DFT-r2SCAN run on trigonal TiCrAlC [P-3m1] finished: conventional cell volume = 98.60 Å³, number of atoms in the cell = 8
r²SCAN+U run on monoclinic Na3Cu(CO3)(PO4) [P21/m] finished: unit cell volume = 297.2 Å³, number of atoms in the cell = 26, volume per atom = 11.43 Å³